Computed values

[r²SCAN] Ge₃S₄Sn (C2/m): unit cell volume = 337.9 Å³, number of atoms in the cell = 16, volume per atom = 21.12 Å³
[r²SCAN+D4] WZ indium phosphide: unit cell volume (4 atoms) = 101.9 Å³